First-principles data

orthorhombic Ni₃Cu₅ (Cmmm) | EAM (force field) | unit-cell volume (Z = 2) 183.7 Å³
PbS2 (Fm-3m) | GGA-PBEsol | unit-cell volume 293.8 Å³ | number of formula units Z 4 | volume per atom 24.48 Å³
Ca3Pt4In4 (I-43m) | r²SCAN | unit-cell volume 533.9 Å³ | number of atoms in the cell 22
beta-Zr₂N₂S | PET-MAD-S 1.6 (machine-learned potential) | unit-cell volume (10 atoms) 146.0 Å³
orthorhombic La₃Cu₄Si₄ (Immm) | r²SCAN | unit-cell volume 426.8 Å³ | number of atoms in the cell 22
orthorhombic Hf₃TaN₂ (Cmcm) | r²SCAN | unit-cell volume (24 atoms) 355.7 Å³ | volume per atom 14.82 Å³
rhombohedral Y₂Se₃ (R3̄m) | PBE+D3(BJ) | unit-cell volume (hexagonal axes, 15 atoms) 412.4 Å³ | volume per atom 27.50 Å³
tetragonal Cu₂TlGaSe₄ (I4̄) | DFT-LDA | unit-cell volume (16 atoms) 360.9 Å³ | volume per atom 22.56 Å³
rhombohedral Rb₂WCl₃I₃ (R3m) | SevenNet-0 (machine-learned potential) | unit-cell volume (hexagonal axes) 1049 Å³ | number of formula units Z 3
tetragonal Si₅C₃ (I4̄2m) | SCAN+rVV10 | unit-cell volume (Z = 2) 197.8 Å³
tetragonal Sc₂CrAgC (P4/mmm) | r²SCAN | unit-cell volume 82.05 Å³ | number of formula units Z 1 | volume per atom 16.41 Å³
orthorhombic Cu₂ZnSiSe₄ (Pmn2₁) | r²SCAN | unit-cell volume (16 atoms) 338.1 Å³
rock-salt RbCl | GGA-PBE | unit-cell volume (8 atoms) 300.2 Å³
monoclinic K₄Mn₁₅Se₂₁ (C2/m) | r²SCAN | unit-cell volume (Z = 2) 1811 Å³
BaSrZrTiO6 (F-43m) | GGA-PBE | unit-cell volume 546.7 Å³ | number of formula units Z 4
B1 LaSe | SCAN | unit-cell volume 226.7 Å³ | number of atoms in the cell 8 | volume per atom 28.34 Å³